DFT results

crystal  symmetry  theory  result
Mn5Fe  P-6m2  MEAM (force field)  volume of the conventional unit cell (Z = 1) 74.81 Å³
NiAs-type AuSn  -  PET-OMat-S (machine-learned potential)  volume of the conventional unit cell 95.49 Å³; number of formula units Z 2
alpha-ThSi2-type LaGe2  -  r²SCAN  volume of the conventional unit cell 289.6 Å³; number of atoms in the cell 12; volume per atom 24.13 Å³
Sr2PdPt4Sb3  P-4m2  r²SCAN  volume of the conventional unit cell 223.8 Å³; number of formula units Z 1
La2CP3  Imm2  PET-OMAD-S (machine-learned potential)  volume of the conventional unit cell 236.6 Å³; number of atoms in the cell 12
RbY(TeO3)2  Pnma  rev-vdW-DF2  volume of the conventional unit cell (40 atoms) 706.0 Å³
CoPt2Ni3  P3m1  r²SCAN  volume of the conventional unit cell (Z = 1) 75.57 Å³
NbSi  Cmmm  GGA-PBE  volume of the conventional unit cell (4 atoms) 64.08 Å³; volume per atom 16.02 Å³
Sc5C  R-3m  r²SCAN  volume of the conventional unit cell (hexagonal axes, Z = 3) 388.5 Å³
Ba2ZnGeO  P2_1/m  r²SCAN+rVV10  volume of the conventional unit cell (Z = 2) 257.8 Å³
ordered PbSe0.75Te0.25  Pmmm  GGA-PBEsol  volume of the conventional unit cell 237.5 Å³; number of atoms in the cell 8
MgTi5N6  C2/m  r²SCAN  volume of the conventional unit cell 227.8 Å³; number of formula units Z 2